First-principles data

Calculations on Ca2Ni6SiP in R-3m with r2SCAN yield a states at the Fermi level of 0.46 per eV per atom. Calculations on the silica (100) [P41212]/cadmium sulfide (110) [F-43m] heterointerface with r2SCAN+rVV10 with HSE06 band edges yield a valence offset (film less substrate) of -2.84 eV and a conduction offset (film less substrate) of 2.60 eV. With r2SCAN, we obtain for Hf2Nb2Zn in I4/mmm a phonon energy below which half of the resistivity at 77 K lies of 12 meV. With r2SCAN, we obtain for BaMgSn2 in Pnma an absorption of a small sphere in water (400 to 700 nm) of 11 μm²/μm³ and an absorption of a small sphere in water (700 to 1350 nm) of 3.5 μm²/μm³. With r2SCAN+rVV10, we obtain for La3CuSnSe7 in P63 (at 600 K) a cubic forces at classical thermal displacements percent of harmonic of 26, a four phonon percent of heat carrying phonons scattering of 9 and a tunnelling percent of conductivity of 29. With r2SCAN, we obtain for Ti2FeRu4RhB2 in P2/m a site moments (Rh) of 0.22 μB. Calculations on Nb2S3O in Pm with PBEsol+DMFT yield a largest lasting moment of a d shell in the paramagnet of 0.190 μB, a largest instantaneous moment of a d shell of 1.654 μB and a mass enhancement of the quasiparticles of 1.120. Calculations on Y6Pt5Cu in Immm with r2SCAN yield a volume of 21 Å³/atom. Calculations on Sc2Si3 in Fdd2 with r2SCAN (remark: metallic, and in good metals electrons carry most of the heat) yield an electronic thermal conductivity by Wiedemann Franz at 300 K of 15 W/(m K), a bulk over shear modulus of 1.96, a longitudinal sound speed of 7.20 km/s, a transverse sound speed of 3.97 km/s, a mean sound speed of 4.42 km/s, a Debye temperature of 517 K and a minimum lattice thermal conductivity of 1.3 W/(m K). Calculations on ordered BiSe0.75S1.25 in Cm with r2SCAN+D3(BJ) yield a volume of 26 Å³/atom. With r2SCAN+rVV10, we obtain for Sr3BiN in Pm-3m (at 600 K) a frequency below which heat is carried (50%) of 65 cm-1 and a frequency below which heat is carried (90%) of 293 cm-1. With PBEsol, we obtain for AgHg2GaTe4 in I-42m (+1.2% biaxial strain in the (001) plane) (remark: without LO-TO splitting) a highest zone-center phonon of 191 cm-1. Calculations on LaZn5Ga7 in Imm2 with r2SCAN yield a permittivity at 633 nm (ε1) of -30 and a permittivity at 633 nm (ε2) of 30. Calculations on SrYSi3 in Cmcm with r2SCAN yield a width of hyperbolic range of 0.00 eV and a mean interband ε2 from 800 to 2500 nm of 34. With r2SCAN, we obtain for Mn2FePb in P4/mmm (remark: doubtful; without LO-TO splitting) a highest zone-center phonon of 212 cm-1. With rVV10, we obtain for Bi3SbTe4S2 in Pm a volume of 32 Å³/atom. With LDA, we obtain for LaPtSb in F-43m a bulk modulus of 102 GPa. Calculations on RuCo8 in I4/mmm with HSE06 (remark: doubtful: the cell isn't fully relaxed) yield a formation energy of -0.2 eV/atom. Calculations on Sr2Zr7O16 in R-3 with r2SCAN yield an elastic constant (C11) of 300 GPa, an elastic constant (C12) of 129 GPa, an elastic constant (C13) of 125 GPa, an elastic constant (C33) of 323 GPa, an elastic constant (C44) of 100 GPa and an elastic constant (C14) of 1.2 GPa. With r2SCAN+rVV10, we obtain for BaB2Se4 in Cc a mean phonon frequency (Ba) of 71 cm-1, a mean phonon frequency (B) of 587 cm-1 and a mean phonon frequency (Se) of 154 cm-1. Calculations on Sc3MoN4 in P2/c with r2SCAN shifted to the HSE06 gap yield a refractive index at 589 nm (along b) of 4.42, a refractive index at 589 nm (at 39° from a) of 4.64 and a refractive index at 589 nm (at 20° from c) of 6.54. Calculations on Na2Mg2FeH8 in Pbam with r2SCAN yield a highest phonon frequency of 1860 cm-1, a mean phonon frequency of 734 cm-1, a Debye temperature of the mean phonon frequency of 1408 K, a widest phonon gap of 195 cm-1, a zero point energy of 136.5 meV/atom and an isochoric specific heat at 298 K of 1.04 J/(g K). With r2SCAN, we obtain for interstitial Cr diffusion in monoclinic zirconium dioxide (q = +3, unpaired electrons: 3) (remark: this method missed its lab check) a migration barrier (along [1 0 1]) of 2.28 eV. With r2SCAN, we obtain for YPdCu in C2/m a states at the Fermi level of 0.46 per eV per atom. Calculations on BaMoF5 in P212121 with HSE06 yield a computed least direct gap of 4.48 eV. Calculations on magnesium diboride (10-10) [P6/mmm] on top of LiC (101) [Immm] with r2SCAN+rVV10 (remark: this method failed a lab check: work of separation) yield a work of separation of 2.03 J/m². Calculations on Na2Sn3Cl8 in C2/m with r2SCAN+rVV10 yield a volume of 28 Å³/atom. Calculations on YSiO2N in Cmcm with r2SCAN yield a bulk modulus of 137 GPa. With r2SCAN, we obtain for NaBeCrS3 in Cmcm an electron effective mass of 1.10 m_e. With r2SCAN, we obtain for Hf2NbMo3 in R-3m (remark: metallic, and in good metals electrons carry most of the heat) an electronic thermal conductivity by Wiedemann Franz at 300 K of 49 W/(m K), a bulk over shear modulus of 2.78, a longitudinal sound speed of 5.05 km/s, a transverse sound speed of 2.49 km/s, a mean sound speed of 2.79 km/s, a Debye temperature of 315 K and a minimum lattice thermal conductivity of 0.80 W/(m K). Calculations on NaNb3O8 (sodium triniobate) in Pmmn with r2SCAN yield a bulk modulus of 68 GPa. Calculations on Sc3Mg5 in Im-3m with r2SCAN yield a mean Bader charge (Sc) of 0.82 e and a mean Bader charge (Mg) of -0.49 e.